| Formula | Space group | Functional | Melting enthalpy normalized to the cold crystal's volume [kJ/cm³] |
|---|---|---|---|
| CaGa | Cmcm | PET-MAD corrected by r2SCAN | 0.92 |
| CaCu | P2₁/m | PET-MAD corrected by r2SCAN | 0.71 |